Calculated properties

C₄H₇N₂O₃PZn (P2₁2₁2₁) | r2SCAN+rVV10 | mean Bader charge (Zn): 1.37 e | mean Bader charge (C): 0.54 e | mean Bader charge (P): 3.67 e | mean Bader charge (O): -1.52 e | mean Bader charge (N): -1.35 e | mean Bader charge (H): 0.01 e
a-HfO₂ with a Cd₃Zr overlayer | DFT-r2SCAN (remark: a learned potential made the glass; this method failed a lab check: effective work function on HfO₂) | effective work function: 3.694 eV